* CuMnIrS4 (Imma): r²SCAN shear modulus 45.3 GPa, Young's modulus E 119 GPa, ν 0.31, crystallographic density D$_{x}$ 6.14 g/cm^3, bulk modulus B 102 GPa, elastic anisotropy (universal index) 0.09
* ReC (P$\bar{6}$m2): r²SCAN shear modulus 256 GPa, Young's modulus E 643 GPa